DFT results

At the r2SCAN level, fluorite uranium dioxide shows an enthalpy of formation of -3.67 eV per atom. When it is measured, the formation enthalpy is -1084 kJ/mol (CaF2 type, 298 K). According to HSE06, Ga2SeS2 (space group Cm) has an enthalpy of formation of -0.76 eV per atom.